r²SCAN+rVV10 run on Cr3Nb5Se20 in Pm finished: unit cell volume (Z = 1) = 616.0 Å³, volume per atom = 22.00 Å³
DFT (PBE) run on L10 FeNi in P4/mmm finished: conventional cell volume (Z = 1) = 22.64 Å³
MACE-MPA-0 (machine-learned potential) run on HfSnZn₂O₆ in R3, no. 146 finished: unit cell volume (hexagonal axes) = 357.4 Å³, number of atoms in the cell = 30
r2SCAN meta-GGA run on ordered Hg₀.₂Cd₀.₈Te in R3m, no. 160 finished: unit cell volume (hexagonal axes) = 1059 Å³, number of atoms in the cell = 30
r2SCAN meta-GGA run on Pt₂Ni₃ in P1̄, no. 2 finished: cell volume V (Z = 2) = 127.3 Å³
DFT-LDA run on CdYCsSe₃ in Cmcm, no. 63 finished: cell volume V = 697.2 Å³, number of atoms in the cell = 24
rVV10 run on ordered Sb₂Se₀.₅Te₂.₅ in R3̄m, no. 166 finished: volume of the unit cell (hexagonal axes, 30 atoms) = 993.9 Å³, volume per atom = 33.13 Å³
HSE06 hybrid DFT run on MnFeIr4Ga8 in C2/m finished: cell volume V (Z = 2) = 425.1 Å³